Within r2SCAN meta-GGA, AuEuIn4 [Cmcm] is found to have a net moment per formula unit of 0.00 μB. MoCr3O8 [Cmmm] was studied in GGA-PBE, where its net moment per formula unit equals 8.00 μB. CaCo2Ge2O8 [Cc] was studied in r2SCAN meta-GGA (remark: another spin order may be lower), where its net moment per formula unit equals 8.00 μB. Within GGA-PBE, Ge3Ir2SnU2 [Immm] is found to have a net moment per formula unit of 0.00 μB.